Calculated properties

1. CeO₅Y₂ [Cm, #8]: r²SCAN cell volume V 467.5 Å³, number of atoms in the cell 32
2. P₂ScZr [P4/mmm, #123]: rev-vdW-DF2 unit cell volume (Z = 1) 73.38 Å³
3. FePd2Cu [Fmmm]: HSE06 cell volume V 219.8 Å³, number of formula units Z 4, volume per atom 13.74 Å³
4. MgMnS₄Ti [Imma, #74]: r²SCAN cell volume 560.3 Å³, number of atoms in the cell 28
5. MgSn₂Y [P4/mmm, #123]: r2SCAN-L volume of the conventional unit cell (Z = 1) 98.27 Å³
6. TaNbN2 [Cmc21]: PET-OMat-S (machine-learned potential) unit-cell volume 176.5 Å³, number of formula units Z 4
7. BaCsIO₆Sr [R3, #146]: r²SCAN conventional cell volume (hexagonal axes) 562.9 Å³, number of atoms in the cell 30
8. Mo₅Nb₆Zn [Immm, #71]: r²SCAN unit cell volume (Z = 2) 398.9 Å³